{"compound": "Ba2Zn2SiSn", "space_group": "P-6m2", "method": "DFT (PBEsol)", "average volume per atom [A^3/atom]": 28.3}
{"compound": "Ba-Pt-Zn-Sn compound Ba₂Pt₄ZnSn₃", "space_group": "P4̄m2, #115", "method": "r2SCAN meta-GGA", "magnitude of the Zn quadrupole coupling constant [MHz]": 12.5, "highest Zn NQR frequency [MHz]": 3.74}
{"compound": "strontium gallium phosphide (Sr₃GaP₃)", "space_group": "Cmce, #64", "system": "hole-type charge carriers", "method": "HSE06+SOC", "Seebeck coefficient at 300 K and a carrier concentration of 1e+18 cm⁻³ [μV/K]": 489, "Seebeck coefficient at 300 K and a carrier concentration of 1e+19 cm⁻³ [μV/K]": 298, "Seebeck coefficient at 300 K and a carrier concentration of 1e+20 cm⁻³ [μV/K]": 146, "Seebeck coefficient at 300 K and a carrier concentration of 1e+21 cm⁻³ [μV/K]": 53}
{"compound": "sodium lead manganese chloride (NaPbMnCl₆)", "space_group": "C2, #5", "method": "r2SCAN+U+rVV10", "mh* at 14° from [101̄] [m_e]": 0.67, "hole mass along the b-axis [m_e]": 0.99, "mh* at 20° from [101] [m_e]": 1.9}
{"compound": "Rh(110)/single-layer ZrNCl", "method": "r2SCAN+rVV10", "rigid work of separation [J/m²]": 0.667, "vertical distance between the monolayer and the surface [Å]": 2.463, "contact work function [eV]": 4.606, "vacuum-level shift ΔE_vac upon sheet adsorption [eV]": 0.079}
{"compound": "cesium copper hafnium selenide (CsCuHfSe₃)", "space_group": "Cmcm, #63", "method": "r2SCAN meta-GGA", "modulus of elasticity in shear [GPa]": 24, "elastic modulus (E) [GPa]": 60}
{"compound": "Hg2GaBr", "space_group": "P21/m", "method": "r2SCAN+rVV10", "ε2^inter(3 eV)": 14, "ε2^inter(5 eV)": 5.0}
{"compound": "C₉H₁₅N₃O", "space_group": "P1̄, #2", "method": "r2SCAN+rVV10", "stiffness matrix element C44 [GPa]": 10.1, "stiffness matrix element C55 [GPa]": 4.8, "stiffness matrix element C66 [GPa]": 5.1, "stiffness matrix element C14 [GPa]": 2.5, "stiffness matrix element C15 [GPa]": 1.9, "stiffness matrix element C16 [GPa]": -2.1}
{"compound": "La-In-Ag-Zn compound La₆InAgZn₄", "space_group": "I4/mmm, #139", "system": "lattice parameters set to Y₆InAgZn₄ values", "method": "r2SCAN meta-GGA", "lowest optical phonon frequency at Γ (imaginary shown as negative) [1/cm]": -42.25}
{"compound": "rubidium iron sulfide (Rb₃FeS₃)", "space_group": "P2₁/c, #14", "method": "r2SCAN+rVV10", "remark": "without LO-TO splitting", "top zone-centre optical mode [1/cm]": 361}
{"compound": "stannite Cu₂CdGeTe₄", "method": "r2SCAN+rVV10", "average volume per atom [A^3/atom]": 28.2}
{"compound": "delafossite silver indium oxide", "system": "oxygen self-interstitial (Oᵢ), chemical potential limit: equilibrium with host decomposition phases", "method": "r2SCAN with HSE06 band edges", "remark": "further charges may be stable", "formation energy with the Fermi level at midgap [eV]": 1.82}